At the hybrid DFT (HSE06) level, Ge<sub>2</sub>Se<sub>5</sub> in C2/m, no. 12 shows a unit cell volume of 379.7 Å³, a number of formula units Z of 2 and a volume per atom of 27.12 Å³.

According to DFT (r2SCAN), ZnCd<sub>4</sub>S<sub>4</sub>Se in P1, no. 1 has a unit cell volume of 247.8 Å³ and a number of atoms in the cell of 10.